Calculated properties

Au3PtSc4 (space group Pmmm) / r2SCAN meta-GGA / unscreened free-electron (Drude) plasma energy: 5.64 eV / minimum principal-axis bare plasma energy ħω_p,min: 5.45 eV / position of the lowest plasmon resonance: 11.97 eV / localized surface plasmon resonance quality factor −ε_1/ε_2 at 633 nm: 0.76 / opaque-surface solar absorptance α_sol: 39 % / fraction of daylight transmitted by a 10-nm-thick film: 62 %
ZnCu2NiSc4 (space group R-3m) / r2SCAN meta-GGA / unscreened free-electron (Drude) plasma energy: 4.63 eV / minimum principal-axis bare plasma energy ħω_p,min: 4.41 eV / position of the lowest plasmon resonance: 13.32 eV / localized surface plasmon resonance quality factor −ε_1/ε_2 at 633 nm: 0.06 / opaque-surface solar absorptance α_sol: 42 % / fraction of daylight transmitted by a 10-nm-thick film: 43 %
Ga5Cu6Ca3 (space group Immm) / r2SCAN meta-GGA / unscreened free-electron (Drude) plasma energy: 4.48 eV / minimum principal-axis bare plasma energy ħω_p,min: 4.22 eV / position of the lowest plasmon resonance: 13.35 eV / localized surface plasmon resonance quality factor −ε_1/ε_2 at 633 nm: 0.65 / opaque-surface solar absorptance α_sol: 31 % / fraction of daylight transmitted by a 10-nm-thick film: 30 %
MnRh3 (space group Pm-3m) / r2SCAN meta-GGA / unscreened free-electron (Drude) plasma energy: 5.25 eV / position of the lowest plasmon resonance: 9.13 eV / localized surface plasmon resonance quality factor −ε_1/ε_2 at 633 nm: 0.76 / opaque-surface solar absorptance α_sol: 24 % / fraction of daylight transmitted by a 10-nm-thick film: 15 % / avg. Im ε_inter for λ from 800 to 2500 nm: 80
GaCu2Y3 (space group P-3m1) / r2SCAN meta-GGA / unscreened free-electron (Drude) plasma energy: 2.70 eV / minimum principal-axis bare plasma energy ħω_p,min: 2.58 eV / position of the lowest plasmon resonance: 12.63 eV / opaque-surface solar absorptance α_sol: 46 % / fraction of daylight transmitted by a 10-nm-thick film: 33 % / width of the hyperbolic frequency range: 0.00 eV
MgSb (space group Pnma) / r²SCAN+rVV10 / unscreened free-electron (Drude) plasma energy: 5.52 eV / minimum principal-axis bare plasma energy ħω_p,min: 0.86 eV / position of the lowest plasmon resonance: 13.45 eV / opaque-surface solar absorptance α_sol: 53 % / width of the hyperbolic frequency range: 1.82 eV
LuHCl (space group R-3m) / r²SCAN+rVV10 / unscreened free-electron (Drude) plasma energy: 1.64 eV / minimum principal-axis bare plasma energy ħω_p,min: 0.42 eV / position of the lowest plasmon resonance: 3.99 eV / threshold photon energy ħω_ib for interband absorption: 0.43 eV / width of the transparent region above the plasmon frequency: 1.77 eV / opaque-surface solar absorptance α_sol: 72 %
ZnIr3Cr2 (space group P4/mmm) / r2SCAN meta-GGA / unscreened free-electron (Drude) plasma energy: 4.38 eV / minimum principal-axis bare plasma energy ħω_p,min: 3.03 eV / localized surface plasmon resonance quality factor −ε_1/ε_2 at 633 nm: 0.22 / opaque-surface solar absorptance α_sol: 34 % / fraction of daylight transmitted by a 10-nm-thick film: 15 % / width of the hyperbolic frequency range: 0.00 eV
Al4GaSc5 (space group P4/mmm) / r2SCAN meta-GGA / unscreened free-electron (Drude) plasma energy: 3.45 eV / minimum principal-axis bare plasma energy ħω_p,min: 3.09 eV / position of the lowest plasmon resonance: 14.49 eV / localized surface plasmon resonance quality factor −ε_1/ε_2 at 633 nm: 0.04 / opaque-surface solar absorptance α_sol: 43 % / fraction of daylight transmitted by a 10-nm-thick film: 17 %
Ga3AuMg (space group P21/m) / r2SCAN meta-GGA / unscreened free-electron (Drude) plasma energy: 5.65 eV / minimum principal-axis bare plasma energy ħω_p,min: 4.46 eV / position of the lowest plasmon resonance: 13.66 eV / localized surface plasmon resonance quality factor −ε_1/ε_2 at 633 nm: 0.57 / opaque-surface solar absorptance α_sol: 26 % / fraction of daylight transmitted by a 10-nm-thick film: 10 %
Al3Ni2V (space group P4/mmm) / r2SCAN meta-GGA / unscreened free-electron (Drude) plasma energy: 3.64 eV / minimum principal-axis bare plasma energy ħω_p,min: 2.78 eV / position of the lowest plasmon resonance: 18.27 eV / localized surface plasmon resonance quality factor −ε_1/ε_2 at 633 nm: 0.16 / opaque-surface solar absorptance α_sol: 42 % / fraction of daylight transmitted by a 10-nm-thick film: 23 %
ThSiH (space group Cmcm) / r2SCAN meta-GGA / unscreened free-electron (Drude) plasma energy: 5.05 eV / minimum principal-axis bare plasma energy ħω_p,min: 4.16 eV / position of the lowest plasmon resonance: 15.61 eV / localized surface plasmon resonance quality factor −ε_1/ε_2 at 633 nm: 0.23 / opaque-surface solar absorptance α_sol: 42 % / fraction of daylight transmitted by a 10-nm-thick film: 36 %
Pd2ScY3 (space group Immm) / r2SCAN meta-GGA / unscreened free-electron (Drude) plasma energy: 2.92 eV / minimum principal-axis bare plasma energy ħω_p,min: 1.77 eV / position of the lowest plasmon resonance: 11.19 eV / localized surface plasmon resonance quality factor −ε_1/ε_2 at 633 nm: 0.45 / opaque-surface solar absorptance α_sol: 46 % / fraction of daylight transmitted by a 10-nm-thick film: 38 %
Ag2LaCa2 (space group P4/mbm) / r2SCAN meta-GGA / unscreened free-electron (Drude) plasma energy: 2.65 eV / minimum principal-axis bare plasma energy ħω_p,min: 2.18 eV / position of the lowest plasmon resonance: 9.30 eV / localized surface plasmon resonance quality factor −ε_1/ε_2 at 633 nm: 0.47 / opaque-surface solar absorptance α_sol: 37 % / fraction of daylight transmitted by a 10-nm-thick film: 36 %
Zn4La3Ge2 (space group C2/m) / r2SCAN meta-GGA / unscreened free-electron (Drude) plasma energy: 2.22 eV / minimum principal-axis bare plasma energy ħω_p,min: 1.65 eV / position of the lowest plasmon resonance: 12.67 eV / opaque-surface solar absorptance α_sol: 49 % / fraction of daylight transmitted by a 10-nm-thick film: 26 % / width of the hyperbolic frequency range: 0.00 eV
CuPtSr2P2 (space group P-6m2) / r2SCAN meta-GGA / unscreened free-electron (Drude) plasma energy: 3.73 eV / minimum principal-axis bare plasma energy ħω_p,min: 0.44 eV / position of the lowest plasmon resonance: 14.08 eV / opaque-surface solar absorptance α_sol: 58 % / fraction of daylight transmitted by a 10-nm-thick film: 49 % / width of the hyperbolic frequency range: 0.59 eV
Ti4C2SbSe (space group P-6m2) / r2SCAN meta-GGA / unscreened free-electron (Drude) plasma energy: 3.83 eV / minimum principal-axis bare plasma energy ħω_p,min: 2.68 eV / position of the lowest plasmon resonance: 20.20 eV / localized surface plasmon resonance quality factor −ε_1/ε_2 at 633 nm: 0.15 / opaque-surface solar absorptance α_sol: 44 % / fraction of daylight transmitted by a 10-nm-thick film: 33 %
MnCu3 (space group I4/mmm) / r2SCAN meta-GGA / unscreened free-electron (Drude) plasma energy: 7.03 eV / minimum principal-axis bare plasma energy ħω_p,min: 6.98 eV / position of the lowest plasmon resonance: 11.10 eV / localized surface plasmon resonance quality factor −ε_1/ε_2 at 633 nm: 0.36 / opaque-surface solar absorptance α_sol: 34 % / fraction of daylight transmitted by a 10-nm-thick film: 36 %
Ru4CrTa5 (space group P4/mmm) / r2SCAN meta-GGA / unscreened free-electron (Drude) plasma energy: 4.01 eV / minimum principal-axis bare plasma energy ħω_p,min: 2.66 eV / position of the lowest plasmon resonance: 16.13 eV / opaque-surface solar absorptance α_sol: 42 % / fraction of daylight transmitted by a 10-nm-thick film: 15 % / width of the hyperbolic frequency range: 0.00 eV
Sr2PdPtN2 (space group Pmmm) / r2SCAN meta-GGA / unscreened free-electron (Drude) plasma energy: 4.42 eV / minimum principal-axis bare plasma energy ħω_p,min: 0.76 eV / position of the lowest plasmon resonance: 12.20 eV / opaque-surface solar absorptance α_sol: 52 % / fraction of daylight transmitted by a 10-nm-thick film: 67 % / width of the hyperbolic frequency range: 1.04 eV
GaIr2Ni5 (space group Fmmm) / r2SCAN meta-GGA / unscreened free-electron (Drude) plasma energy: 4.49 eV / minimum principal-axis bare plasma energy ħω_p,min: 4.19 eV / position of the lowest plasmon resonance: 15.17 eV / localized surface plasmon resonance quality factor −ε_1/ε_2 at 633 nm: 0.42 / opaque-surface solar absorptance α_sol: 30 % / fraction of daylight transmitted by a 10-nm-thick film: 17 %
W5Ti (space group Cmmm) / r2SCAN meta-GGA / unscreened free-electron (Drude) plasma energy: 6.28 eV / minimum principal-axis bare plasma energy ħω_p,min: 6.08 eV / position of the lowest plasmon resonance: 15.76 eV / localized surface plasmon resonance quality factor −ε_1/ε_2 at 633 nm: 0.05 / opaque-surface solar absorptance α_sol: 37 % / fraction of daylight transmitted by a 10-nm-thick film: 20 %
SnGa6Mg (space group P4/mmm) / r2SCAN meta-GGA / unscreened free-electron (Drude) plasma energy: 9.14 eV / position of the lowest plasmon resonance: 13.55 eV / localized surface plasmon resonance quality factor −ε_1/ε_2 at 633 nm: 2.1 / opaque-surface solar absorptance α_sol: 10 % / fraction of daylight transmitted by a 10-nm-thick film: 9 % / width of the hyperbolic frequency range: 0.00 eV
Ru2NbSi (space group P4/mmm) / r2SCAN meta-GGA / unscreened free-electron (Drude) plasma energy: 5.90 eV / minimum principal-axis bare plasma energy ħω_p,min: 3.11 eV / opaque-surface solar absorptance α_sol: 43 % / fraction of daylight transmitted by a 10-nm-thick film: 19 % / width of the hyperbolic frequency range: 0.30 eV / avg. Im ε_inter for λ from 800 to 2500 nm: 17
Sn3FeCa (space group I4mm) / r2SCAN meta-GGA / unscreened free-electron (Drude) plasma energy: 3.57 eV / minimum principal-axis bare plasma energy ħω_p,min: 3.37 eV / position of the lowest plasmon resonance: 13.37 eV / opaque-surface solar absorptance α_sol: 41 % / fraction of daylight transmitted by a 10-nm-thick film: 21 % / width of the hyperbolic frequency range: 0.00 eV
SnInCd2Pd2Li2 (space group P-4m2) / r2SCAN meta-GGA / unscreened free-electron (Drude) plasma energy: 6.79 eV / minimum principal-axis bare plasma energy ħω_p,min: 6.37 eV / position of the lowest plasmon resonance: 11.45 eV / localized surface plasmon resonance quality factor −ε_1/ε_2 at 633 nm: 0.44 / opaque-surface solar absorptance α_sol: 30 % / fraction of daylight transmitted by a 10-nm-thick film: 36 %
Ru4Al3Ge (space group Pmmm) / r2SCAN meta-GGA / unscreened free-electron (Drude) plasma energy: 6.89 eV / minimum principal-axis bare plasma energy ħω_p,min: 6.58 eV / position of the lowest plasmon resonance: 23.25 eV / opaque-surface solar absorptance α_sol: 38 % / fraction of daylight transmitted by a 10-nm-thick film: 54 % / width of the hyperbolic frequency range: 0.00 eV
InScLa2 (space group I4/mmm) / r2SCAN meta-GGA / unscreened free-electron (Drude) plasma energy: 3.34 eV / minimum principal-axis bare plasma energy ħω_p,min: 3.23 eV / position of the lowest plasmon resonance: 11.28 eV / localized surface plasmon resonance quality factor −ε_1/ε_2 at 633 nm: 0.25 / opaque-surface solar absorptance α_sol: 37 % / fraction of daylight transmitted by a 10-nm-thick film: 19 %
Pd2Au5Ga (space group Pbam) / r2SCAN meta-GGA / unscreened free-electron (Drude) plasma energy: 5.11 eV / minimum principal-axis bare plasma energy ħω_p,min: 4.56 eV / localized surface plasmon resonance quality factor −ε_1/ε_2 at 633 nm: 0.62 / opaque-surface solar absorptance α_sol: 31 % / fraction of daylight transmitted by a 10-nm-thick film: 32 % / width of the hyperbolic frequency range: 0.00 eV
Zn5Pr (space group P6/mmm) / r2SCAN meta-GGA / unscreened free-electron (Drude) plasma energy: 4.47 eV / minimum principal-axis bare plasma energy ħω_p,min: 4.17 eV / position of the lowest plasmon resonance: 12.70 eV / opaque-surface solar absorptance α_sol: 41 % / fraction of daylight transmitted by a 10-nm-thick film: 17 % / width of the hyperbolic frequency range: 0.00 eV
Ga4RhCo2 (space group I4/mmm) / r2SCAN meta-GGA / unscreened free-electron (Drude) plasma energy: 4.70 eV / minimum principal-axis bare plasma energy ħω_p,min: 4.09 eV / position of the lowest plasmon resonance: 17.66 eV / localized surface plasmon resonance quality factor −ε_1/ε_2 at 633 nm: 0.08 / opaque-surface solar absorptance α_sol: 43 % / fraction of daylight transmitted by a 10-nm-thick film: 28 %
MgCa7 (space group Fm-3m) / r2SCAN meta-GGA / unscreened free-electron (Drude) plasma energy: 4.12 eV / position of the lowest plasmon resonance: 4.24 eV / width of the transparent region above the plasmon frequency: 0.00 eV / localized surface plasmon resonance quality factor −ε_1/ε_2 at 633 nm: 2.2 / opaque-surface solar absorptance α_sol: 24 % / fraction of daylight transmitted by a 10-nm-thick film: 62 %